tetragonal In₄Pd₅Mn in #123 / r2SCAN / maximum ρλ over the transport axes 13.4 ×10⁻¹⁶ Ω m² / transport spin polarisation 17 %
triclinic TaSbO₄ in #2 / r2SCAN / density 7.33 g/cm³ / E_compound − E_competing phases 46 meV per atom / atomisation energy per atom 5.99 eV per atom [measured: TaSbO4 (stibiotantalite, Pna21): density 7.5 g/cm³]